{"compound": "CrScZnO4", "space_group": "Imma", "system": "absolute temperature 600 K", "method": "r2SCAN+U", "median free path of the heat carriers [nm]": 69, "thermal-conductivity-weighted median phonon group velocity [km/s]": 3.8, "median phonon lifetime (heat-carrying modes) [ps]": 16}